Calculated properties

compound; space group; method; result
rhombohedral lanthanum aluminum oxide; -; r2SCANh; volume of the conventional unit cell (hexagonal axes, 30 atoms) 324.9 Å³
trigonal Y₂S₃ (yttrium sesquisulfide); P-3m1; PET-OMAD-S+D3(BJ) (machine-learned potential); conventional cell volume (5 atoms) 114.9 Å³
monoclinic Zr₄SeS; C2/m; r2SCAN meta-GGA; "unit cell volume 508.8 Å³; number of formula units Z 4"
3R-LaCuO₂; -; DFT (PBE); "cell volume V (hexagonal axes) 220.4 Å³; number of atoms in the cell 12"